Y2AuMg [Fm-3m] by GGA-PBEsol => unit-cell volume 381.5 Å³, number of formula units Z 4
Ga3AlP3Sb [Amm2] by r²SCAN => unit-cell volume 358.2 Å³, number of formula units Z 2
W2Zr [No. 194] by HSE => unit-cell volume 221.1 Å³, number of formula units Z 4
RaSnCl6 [R-3m] by r2SCAN+rVV10 => unit-cell volume (hexagonal axes, 24 atoms) 662.9 Å³
MnP-type PRu by PET-OMat-S (machine-learned potential) => unit-cell volume (Z = 4) 108.5 Å³, volume per atom 13.56 Å³
Se2Si [No. 72] by PBE+D3 => unit-cell volume (Z = 4) 344.5 Å³, volume per atom 28.71 Å³
GaO4V [No. 227] by r²SCAN => unit-cell volume 552.0 Å³, number of formula units Z 8
Ni6Si2Ge [P-6] by PET-OMat-S (machine-learned potential) => unit-cell volume 102.2 Å³, number of atoms in the cell 9
CuIn3As2Se2 [P-4m2] by GGA-PBEsol => unit-cell volume 208.8 Å³, number of formula units Z 1
LuY3N4 [Cmmm] by r²SCAN => unit-cell volume (Z = 2) 229.1 Å³
Ge4Si3 [No. 160] by r²SCAN => unit-cell volume (hexagonal axes) 905.3 Å³, number of atoms in the cell 42
AgCuIn4 [I422] by GGA-PBE => unit-cell volume (12 atoms) 262.9 Å³, volume per atom 21.91 Å³